Computed values

## Mo2Fe3LiO8 (C2/m, no. 12)
r²SCAN+U results
net magnetization after relaxing the spin orientations: 0.16 T
m_net per magnetic atom (spins free to rotate): 0.43 μ_B